Computed values

r²SCAN gives hafnium oxide sulfate (Pnma) a volume of the conventional unit cell of 443.5 Å³ and a number of atoms in the cell of 28.

LDA predicts that Ba2 Ga1 O6 Sb1 (Fm-3m) has a volume of the conventional unit cell of 508.1 Å³, a number of atoms in the cell of 40 and a volume per atom of 12.70 Å³.